DFT results

Q: What does r2SCAN+rVV10 give for CsY(SeO3)Cl2 in P21/c?
A: The constant-volume heat capacity (Cv, 50 K) is 64.0 J/(mol K), the constant-volume heat capacity (Cv, 100 K) is 108.8 J/(mol K), the constant-volume heat capacity (Cv, 200 K) is 149.6 J/(mol K), the constant-volume heat capacity (Cv, 298 K) is 168.8 J/(mol K), the constant-volume heat capacity (Cv, 600 K) is 189.6 J/(mol K) and the constant-volume heat capacity (Cv, 1000 K) is 195.2 J/(mol K).

Q: What does r2SCAN give for Mg3Rh2Al7 in C2/c?
A: The convex hull distance ΔE_hull is 33 meV atom⁻¹, the E_coh is 3.87 eV/atom, the D(E_F) is 0.30 per eV per atom, the band value of the electronic specific heat coefficient is 8.4 mJ/(mol K²) and the density is 3.65 g/cm3.

Q: What does PBEsol+DMFT give for V3Rh3Co2 in Immm (under 4 GPa)?
A: The Sommerfeld coefficient γ is 36.440 mJ/(mol K²).

Q: What does r2SCAN give for K2AlF5·H2O in Cmcm?
A: The constant-volume heat capacity (Cv, 50 K) is 51 J/(mol K), the constant-volume heat capacity (Cv, 100 K) is 106 J/(mol K), the constant-volume heat capacity (Cv, 200 K) is 169 J/(mol K), the constant-volume heat capacity (Cv, 298 K) is 202 J/(mol K), the constant-volume heat capacity (Cv, 600 K) is 238 J/(mol K) and the constant-volume heat capacity (Cv, 1000 K) is 252 J/(mol K).

Task: estimate the r2SCAN result for RbNiVS3 in P21/m.
Answer: convex hull distance ΔE_hull 50 meV atom⁻¹, E_coh 4.22 eV/atom, D(E_F) 0.58 per eV per atom, band value of the electronic specific heat coefficient 8.16 mJ/(mol K²) and density 3.86 g/cm3

Task: estimate the r2SCAN result for Nb5In in Cmmm.
Answer: convex hull distance ΔE_hull 8 meV atom⁻¹, E_coh 5.81 eV/atom, D(E_F) 0.78 per eV per atom, band value of the electronic specific heat coefficient 10.98 mJ/(mol K²) and density 8.67 g/cm3

Task: estimate the r2SCAN result for Mg2Ir5B2As in P4/mbm.
Answer: convex hull distance ΔE_hull 22 meV atom⁻¹, E_coh 5.89 eV/atom, D(E_F) 0.27 per eV per atom, band value of the electronic specific heat coefficient 6.3 mJ/(mol K²), density 14.05 g/cm3 and E_form (SOC) -0.436 eV/atom

Q: What does PBEsol+DMFT give for Fe4CoIr7 in Cmmm (remark: not the ground state)?
A: The Sommerfeld coefficient γ is 101.57 mJ/(mol K²).

Task: estimate the r2SCAN result for crystalline CuBi.
Answer: relative volume of formation -6.84 %, Δ_fH 16.32 kJ/mol and energy relative to the lowest-energy decomposition products 16.4 kJ/mol

Q: What does r2SCAN give for ZrTi4Se8 in R-3m?
A: The convex hull distance ΔE_hull is 33 meV atom⁻¹, the E_coh is 4.81 eV/atom, the D(E_F) is 0.49 per eV per atom, the band value of the electronic specific heat coefficient is 14.9 mJ/(mol K²) and the density is 5.34 g/cm3.

Q: What does r2SCAN give for Y3ScAl8 in P3m1?
A: The convex hull distance ΔE_hull is 20 meV atom⁻¹, the E_coh is 4.31 eV/atom, the D(E_F) is 0.57 per eV per atom, the band value of the electronic specific heat coefficient is 16.1 mJ/(mol K²) and the density is 3.71 g/cm3.

Task: estimate the r2SCAN result for CuMn4InSe8 in F-43m.
Answer: convex hull distance ΔE_hull 21 meV atom⁻¹, E_coh 3.52 eV/atom, D(E_F) 0.38 per eV per atom, band value of the electronic specific heat coefficient 12.7 mJ/(mol K²) and density 5.50 g/cm3

Q: What does r2SCAN give for Sr2AuGe3 in Fmmm?
A: The convex hull distance ΔE_hull is 0.0 meV atom⁻¹, the E_coh is 3.83 eV/atom, the D(E_F) is 0.13 per eV per atom, the band value of the electronic specific heat coefficient is 1.86 mJ/(mol K²), the density is 6.52 g/cm3 and the E_form (SOC) is -0.730 eV/atom.

Q: What does r2SCAN give for Ca6AgZn in I4/mmm?
A: The convex hull distance ΔE_hull is 25 meV atom⁻¹, the E_coh is 2.23 eV/atom, the D(E_F) is 0.97 per eV per atom, the band value of the electronic specific heat coefficient is 18.32 mJ/(mol K²) and the density is 2.56 g/cm3.

Q: What does r2SCAN+rVV10 give for Sb19S81 glass (remark: a learned potential made the glass)?
A: The vibrational entropy at 300 K is 4.17 k_B per atom and the phonon zero-point energy is 38.0 meV atom⁻¹.

Task: estimate the r2SCAN result for Ni2RhZn2 in C2/m.
Answer: convex hull distance ΔE_hull 117 meV atom⁻¹, E_coh 3.72 eV/atom, D(E_F) 0.71 per eV per atom, band value of the electronic specific heat coefficient 8.35 mJ/(mol K²) and density 9.59 g/cm3